With GGA-PBEsol, we obtain for ordered Zr₀.₇₅Ti₀.₂₅N (No. 221) a formation energy per atom of -1.88 eV atom⁻¹. With r²SCAN, we obtain for GdGaAl (No. 194) a formation energy per atom of -0.63 eV atom⁻¹.